crystal  space group  case  method  remark  result
ZnCuSr2  R3m  +3.6% uniaxial strain along [11-20], other dimensions held  r²SCAN  -  lowest ω_opt(Γ) (< 0 if imaginary) 62.04 cm^-1
ZnCuRhAu  F-43m  -  PET-OMat-S (machine-learned potential)  -  lowest ω_opt(Γ) (< 0 if imaginary) 125.5 cm^-1
Au4Nb  I4/m  -  r²SCAN  -  lowest ω_opt(Γ) (< 0 if imaginary) 76.98 cm^-1
SnCdS2  C2/m  -2.4% biaxial strain in the (001) plane  GGA-PBEsol  -  lowest ω_opt(Γ) (< 0 if imaginary) 59.44 cm^-1
ordered FeSi0.5Ge0.5  P4/mmm  -  GGA-PBEsol  -  lowest ω_opt(Γ) (< 0 if imaginary) 195.3 cm^-1
Au8NiMnSc2  I4/mmm  -  r²SCAN  -  lowest ω_opt(Γ) (< 0 if imaginary) 33.02 cm^-1
ilmenite-type ZnGeO3  R-3  -2.4% biaxial strain in the (0001) plane  GGA-PBEsol  -  lowest ω_opt(Γ) (< 0 if imaginary) 133.2 cm^-1; average electronic part of the relative permittivity 4.340; mean long-wavelength refractive index 2.083; double refraction (ne − no) -0.009
Ni3Hf5  P4/mmm  -  HSE  -  lowest ω_opt(Γ) (< 0 if imaginary) 28.59 cm^-1
Mg3Hf4Zr2  P-1  at 3 GPa  PET-MAD-S 1.6 (machine-learned potential)  -  lowest ω_opt(Γ) (< 0 if imaginary) 75.07 cm^-1
CoCu7  Fm-3m  -  HISS  not the ground state  lowest ω_opt(Γ) (< 0 if imaginary) 107.1 cm^-1
Mo2GaC  R-3m  on the lattice of Cr2GaC  r²SCAN  -  lowest ω_opt(Γ) (< 0 if imaginary) 151.1 cm^-1
GaZr2Mg2  I4/mmm  -  MACE-MPA-0 (machine-learned potential)  -  lowest ω_opt(Γ) (< 0 if imaginary) 89.53 cm^-1
VTi5C3  P31m  -  HSE  -  lowest ω_opt(Γ) (< 0 if imaginary) 174.1 cm^-1
In4CaSb2  R-3m  -  HSE  -  lowest ω_opt(Γ) (< 0 if imaginary) 24.50 cm^-1
CrZnF6  R-3  +1.2% uniaxial strain along [0001]  r²SCAN  -  lowest ω_opt(Γ) (< 0 if imaginary) 125.6 cm^-1
CuCaAs  P63/mmc  -  GGA-PBEsol  -  lowest ω_opt(Γ) (< 0 if imaginary) 83.07 cm^-1
TaInF6  R-3m  -  GGA-PBEsol  -  lowest ω_opt(Γ) (< 0 if imaginary) -28.25 cm^-1; average electronic part of the relative permittivity 2.688; mean long-wavelength refractive index 1.639; double refraction (ne − no) 0.028
MnBa2TeO6  Fm-3m  -  r²SCAN  not the ground state  lowest ω_opt(Γ) (< 0 if imaginary) 115.9 cm^-1
VTiC  P4/nmm  -  GGA-PBEsol  -  lowest ω_opt(Γ) (< 0 if imaginary) 171.4 cm^-1
Al3B2P3N2  R3m  -  MACE-MPA-0 (machine-learned potential)  -  lowest ω_opt(Γ) (< 0 if imaginary) -287.7 cm^-1
Mn8Ir  I4/mmm  -  SevenNet-l3i5 (machine-learned potential)  not the ground state  lowest ω_opt(Γ) (< 0 if imaginary) 126.6 cm^-1
C54 TiGe2  Fddd  -  PET-MAD-S 1.6 (machine-learned potential)  -  lowest ω_opt(Γ) (< 0 if imaginary) 76.59 cm^-1
Zr3C2  P-3m1  +1.5% biaxial strain in the (11-20) plane  vdW-DF2  -  lowest ω_opt(Γ) (< 0 if imaginary) 105.4 cm^-1
AuSrBaAs  F-43m  -  MACE-MPA-0 (machine-learned potential)  -  lowest ω_opt(Γ) (< 0 if imaginary) 56.79 cm^-1